Computed values

triclinic In4Sn3O12 (P1, triclinic), Sn_{In}, 1a site at (0.53, 0.29, 0.18)
functional: DD-RSH-CAM
remark: further charges may be stable
(0/+) charge transition level above the VBM: 3.76 eV
donor ionization energy (0/+): 0.00 eV

triclinic C10H9ClN4OS (P-1, triclinic)
functional: r2SCAN+rVV10
average QTAIM charge of C: 0.27 e
average QTAIM charge of H: 0.21 e
average QTAIM charge of O: -1.24 e
average QTAIM charge of N: -0.79 e
average QTAIM charge of S: 0.07 e
average QTAIM charge of Cl: -0.27 e